Calculated properties

- thorianite (thorium dioxide): r2SCAN+rVV10 unit-cell volume (12 atoms) 174.5 Å³
- NaBiZn2Te4 (P-3m1): r2SCAN+rVV10 unit cell volume 244.6 Å³, number of atoms in the cell 8, volume per atom 30.58 Å³
- AcLiSbH (No. 156): r2SCAN conventional cell volume 85.04 Å³, number of formula units Z 1
- SnTiGeSiO₈ (No. 1): PBEsol unit cell volume (12 atoms) 225.0 Å³, volume per atom 18.75 Å³
- GaBPSb (P3m1): PBEsol volume of the conventional unit cell 75.72 Å³, number of formula units Z 1
- WMoSe3S (P-3m1): HSE06+D3 cell volume 219.7 Å³, number of atoms in the cell 12
- HfMoC (P3m1): r2SCAN cell volume 42.26 Å³, number of atoms in the cell 3, volume per atom 14.09 Å³
- TaCaNO₂ (No. 99): SCAN conventional cell volume 66.87 Å³, number of atoms in the cell 5
- LaYO₃ (lanthanum yttrium oxide) (No. 156): r2SCAN unit cell volume 224.6 Å³, number of formula units Z 3
- BiNd₂N (No. 129): r2SCAN+rVV10 volume of the unit cell 207.0 Å³, number of formula units Z 2, volume per atom 25.87 Å³
- Bi₂Na₃Rb₂Cs (No. 166): HSE06 volume of the conventional unit cell (hexagonal axes) 1097 Å³, number of formula units Z 3
- NbWGe2Si2 (C2/m): PBEsol unit cell volume (Z = 2) 175.7 Å³
- Pd₂Ti (No. 139): r2SCAN unit cell volume (6 atoms) 91.38 Å³
- PdTa₄ (No. 87): BEEF-vdW unit-cell volume 178.3 Å³, number of atoms in the cell 10
- Se₃S (No. 1): r2SCAN+D3(BJ) cell volume (4 atoms) 113.1 Å³, volume per atom 28.28 Å³
- U₂LiK₃S₆ (No. 12): r2SCAN+rVV10 volume of the conventional unit cell 611.5 Å³, number of formula units Z 2
- C₆H₅IN₂ (No. 2): r2SCAN+D3(BJ) unit cell volume (28 atoms) 370.7 Å³, volume per atom 13.24 Å³
- AuBr₃ (gold(III) bromide) (No. 14): r2SCAN+rVV10 unit cell volume (Z = 8) 950.1 Å³
- GaAuHf₄ (No. 97): revTPSS unit cell volume (12 atoms) 234.7 Å³, volume per atom 19.56 Å³
- Rh3Al3Si (R-3m): r2SCAN conventional cell volume (hexagonal axes) 303.1 Å³, number of atoms in the cell 21
- Y₃AgS₃TeSe (No. 174): SevenNet-0 (machine-learned potential) unit cell volume 346.7 Å³, number of formula units Z 1
- PbGeAs₂ (No. 122): r2SCAN unit cell volume 424.8 Å³, number of formula units Z 4, volume per atom 26.55 Å³
- K2NiF5 (P4/mmm): HSE06 volume of the conventional unit cell (8 atoms) 133.9 Å³
- Ga3Pt (Pm-3n): r2SCAN cell volume 125.2 Å³, number of formula units Z 2
- PbSnGe₂Se₄ (No. 123): r2SCAN unit cell volume (Z = 1) 204.8 Å³
- CuK₂Rb₃P₂ (No. 166): PET-OMat-S (machine-learned potential) volume of the conventional unit cell (hexagonal axes, 24 atoms) 765.4 Å³
- RbTaO3 (Cmcm): r2SCAN cell volume V (Z = 4) 304.8 Å³, volume per atom 15.24 Å³
- SnInPd₅ (No. 160): PBE unit cell volume (hexagonal axes, 21 atoms) 376.7 Å³, volume per atom 17.94 Å³
- Cu₄Ge₂HI₄Br (No. 164): HSE06+D3 unit cell volume 586.8 Å³, number of formula units Z 2
- ZrGe2 (P4/nmm): PBEsol unit cell volume 111.9 Å³, number of atoms in the cell 6
- tetragonal calcium titanate (No. 140): SevenNet-0 (machine-learned potential) unit cell volume 229.9 Å³, number of atoms in the cell 20
- Rb2Ag2SnSe4 (C222): r2SCAN unit cell volume (18 atoms) 570.1 Å³